Calculated properties

| Formula | Space group | Method | Constant-pressure heat capacity at 300 K from a machine-learning potential [J/(mol K)] |
|---|---|---|---|
| cubic BaRh4Sb12 | Im-3, cubic | a learned potential, quasi-harmonic to first order, at constant pressure, on a structure that the potential relaxed and DFT didn't | 411 |